r²SCAN run on monoclinic SrAg2SiF8 (space group P2/m, no. 10) finished: computed smallest direct gap = 2.54 eV